First-principles data

Q: What does r2SCAN give for LiTlHgSe2 (space group I-4m2, #119)?
A: The unit cell volume (Z = 2) is 256.2 Å³ and the volume per atom is 25.62 Å³.

Q: What does PET-MAD-S 1.6 (machine-learned potential) give for AlAs (space group I4/mmm)?
A: The volume of the conventional unit cell is 73.27 Å³ and the number of formula units Z is 2.